According to SCAN, Ti₃NbW₂Al₂ in I4mm (remark: doubtful: it includes the strain energy of another functional's geometry) has a mixing enthalpy with respect to P4/mmm Ti₂WAl and P4/mmm Nb₂WAl of -18.21 meV atom⁻¹.